DFT results

CsReO4 in R3, rhombohedral; PBE0; conventional cell volume (hexagonal axes, 72 atoms) 1724 Å³
Y4PSe2Te in P2/m, monoclinic; TPSS; conventional cell volume 200.3 Å³; number of atoms in the cell 8; volume per atom 25.03 Å³
WRuO4 in Cmmm; PBE; conventional cell volume 132.6 Å³; number of atoms in the cell 12
BaS in P63/mmc, hexagonal; r2SCANh; conventional cell volume 130.1 Å³; number of atoms in the cell 4
ScAlC in Cmcm, orthorhombic; r2SCAN; conventional cell volume 170.3 Å³; number of atoms in the cell 12
SiGeS4 in P-3m1, trigonal; r2SCAN+rVV10; conventional cell volume 228.0 Å³; number of formula units Z 2
Ru2TiGe in Fm-3m; r2SCAN+rVV10; conventional cell volume (16 atoms) 218.6 Å³; volume per atom 13.66 Å³
Sc2AsSe in P63/mmc, hexagonal; PBEsol; conventional cell volume 159.3 Å³; number of formula units Z 2; volume per atom 19.91 Å³
Ni3Ag in Pmm2; HISS (remark: doubtful: the cell isn't fully relaxed); conventional cell volume 55.80 Å³; number of formula units Z 1
Zr2Sn2S7Se in P3m1, trigonal; rVV10; conventional cell volume 285.3 Å³; number of formula units Z 1
Ti3Zn2Ga4 in C2/m, monoclinic; r2SCAN; conventional cell volume 273.2 Å³; number of atoms in the cell 18; volume per atom 15.18 Å³
LuMg2La in Fm-3m, cubic; r2SCAN; conventional cell volume 456.4 Å³; number of formula units Z 4
SrH2F4 in Fddd, orthorhombic; r2SCAN; conventional cell volume 686.7 Å³; number of atoms in the cell 56
MoO3 in P213; r2SCAN+U; conventional cell volume (Z = 16) 1101 Å³
NdMgSi2 in I41/amd, tetragonal; r2SCAN; conventional cell volume 665.9 Å³; number of atoms in the cell 32; volume per atom 20.81 Å³
LaGdCu2O2Se2 in P4mm, tetragonal; r2SCAN; conventional cell volume 139.4 Å³; number of atoms in the cell 8
LiGaSb in P63/mmc, hexagonal; PBEsol; conventional cell volume 121.6 Å³; number of formula units Z 2
CsRbNaScF6 in F-43m, cubic; revPBE; conventional cell volume 733.3 Å³; number of atoms in the cell 40
Li4P2S6 in P-31m, trigonal; r2SCAN; conventional cell volume 210.7 Å³; number of atoms in the cell 12
Sn2Cd2S2TeSe in Pmm2, orthorhombic; r2SCAN; conventional cell volume (8 atoms) 202.5 Å³; volume per atom 25.32 Å³
LaAuAl in Imm2; PET-MAD-S 1.6 (machine-learned potential); conventional cell volume (Z = 4) 288.2 Å³
Sr10Bi4O3 in I4/mmm, tetragonal; r2SCAN+rVV10; conventional cell volume (34 atoms) 984.6 Å³
Ti5Ru7 in P-3m1, trigonal; PBEsol; conventional cell volume 179.6 Å³; number of atoms in the cell 12
La2ScAg in P4mm, tetragonal; r2SCAN; conventional cell volume (Z = 1) 114.9 Å³; volume per atom 28.71 Å³
Sr3PtAl2InPb2 in Amm2, orthorhombic; PET-OMAD-S (machine-learned potential); conventional cell volume 468.8 Å³; number of formula units Z 2
KH2PO3S in Cm; PBEsol; conventional cell volume 226.2 Å³; number of formula units Z 2
InB3N2P2 in Cm, monoclinic; rev-vdW-DF2; conventional cell volume 180.7 Å³; number of atoms in the cell 16
Ba3WO6 in R-3, rhombohedral; PBEsol; conventional cell volume (hexagonal axes, Z = 6) 1096 Å³
Mo in Im-3m; PBE; conventional cell volume (2 atoms) 31.85 Å³
CoNiPt2 in Pmm2, orthorhombic; EAM (force field); conventional cell volume 153.0 Å³; number of atoms in the cell 12; volume per atom 12.75 Å³
Ga5P2AsSb2 in Imm2, orthorhombic; HSE06; conventional cell volume 482.2 Å³; number of formula units Z 2
CuUSn2S5 in Cmc21, orthorhombic; r2SCAN+rVV10; conventional cell volume (Z = 4) 841.3 Å³